Computed values

- MnSn2 intermetallic (I4/mcm, #140): BEEF-vdW cell volume V (12 atoms) 253.7 Å³, volume per atom 21.14 Å³
- As2Se2IBr (Pm): r2SCAN+D3(BJ) cell volume 171.1 Å³, number of formula units Z 1
- ZrGe (zirconium germanide) (Pnma, #62): r²SCAN volume of the conventional unit cell 150.4 Å³, number of formula units Z 4, volume per atom 18.80 Å³
- In4PSb3 (P3m1, #156): r2SCAN+SOC unit-cell volume (8 atoms) 261.8 Å³
- Tl3TaS4 (thallium tantalum sulfide) (I-43m, #217): BLYP volume of the conventional unit cell 532.0 Å³, number of atoms in the cell 16
- NaHS (P2_13, #198): r²SCAN unit-cell volume (Z = 4) 261.8 Å³
- C14H14O3 (P-1, #2): r2SCAN+rVV10 cell volume V 524.5 Å³, number of formula units Z 2
- SiGe (P6_3/mmc, #194): PBEsol volume of the unit cell 70.50 Å³, number of formula units Z 2
- YIn2Al (P4/mmm): PET-OMAD-S (machine-learned potential) unit cell volume 88.29 Å³, number of atoms in the cell 4
- Mg2TlSbO6 (R3, #146): r2SCAN+rVV10 volume of the conventional unit cell (hexagonal axes, Z = 3) 343.8 Å³, volume per atom 11.46 Å³
- HCl3O5 (P1, #1): r2SCAN+D4 unit cell volume 159.5 Å³, number of formula units Z 1, volume per atom 17.72 Å³
- MoWS4 (molybdenum tungsten sulfide) (C2/m, #12): PBE+D3(BJ) conventional cell volume 416.3 Å³, number of formula units Z 4
- GaAlP2 (gallium aluminum phosphide) (P3m1, #156): WC cell volume V 81.27 Å³, number of formula units Z 1
- Hf5ZrMnZn5 intermetallic (Imm2, #44): r²SCAN volume of the conventional unit cell 418.2 Å³, number of formula units Z 2, volume per atom 17.43 Å³
- Sc2Au4Cu2B (scandium gold copper boride) (I4/mmm, #139): r²SCAN volume of the conventional unit cell (Z = 2) 288.0 Å³, volume per atom 16.00 Å³
- Mg2Cd3Te5 (magnesium cadmium telluride) (I-4m2, #119): BLYP conventional cell volume 739.8 Å³, number of formula units Z 2
- FePt5Ag2 intermetallic (I4/mmm, #139): r²SCAN cell volume (Z = 2) 246.9 Å³, volume per atom 15.43 Å³
- K2PtO2 (potassium platinum oxide) (Immm, #71): HSE06 unit-cell volume 173.1 Å³, number of formula units Z 2
- alpha-GaO2H: HSE06 unit-cell volume 131.5 Å³, number of formula units Z 4
- antiperovskite Na3OCl: LDA unit-cell volume 84.51 Å³, number of atoms in the cell 5
- ZrTaF6 (zirconium tantalum fluoride) (Fm-3m, #225): PBEsol volume of the unit cell 564.2 Å³, number of atoms in the cell 32
- CaPtO3 (calcium platinum oxide) (Cmcm, #63): r²SCAN unit cell volume (20 atoms) 228.4 Å³
- MgW2Si2 (magnesium tungsten silicide) (P4/mbm, #127): SOGGA unit cell volume (10 atoms) 143.8 Å³, volume per atom 14.38 Å³
- Mn2Ni3Zn intermetallic (P-3m1, #164): PET-OMat-S (machine-learned potential) unit-cell volume 145.4 Å³, number of atoms in the cell 12
- Pt (Fm-3m, #225): TPSS unit cell volume 61.41 Å³, number of atoms in the cell 4, volume per atom 15.35 Å³
- SnNbSe2 (tin niobium selenide) (P-6m2, #187): r²SCAN volume of the unit cell (Z = 1) 95.04 Å³
- CdZn2Be2SSe4 (Imm2, #44): PBEsol unit cell volume (Z = 2) 409.1 Å³
- HfTa2 intermetallic (P6/mmm, #191): HSE06 cell volume (3 atoms) 59.88 Å³
- La2Pt3 intermetallic (Fdd2, #43): r²SCAN volume of the conventional unit cell 896.0 Å³, number of formula units Z 8
- GdPd6Pt2Bi intermetallic (Amm2, #38): r²SCAN cell volume V (Z = 2) 337.2 Å³, volume per atom 16.86 Å³
- BGe2As (I-42d): PET-MAD-S 1.6 (machine-learned potential) conventional cell volume (Z = 4) 285.2 Å³
- NpCo2Si2 (I4/mmm): r²SCAN unit cell volume (Z = 2) 147.3 Å³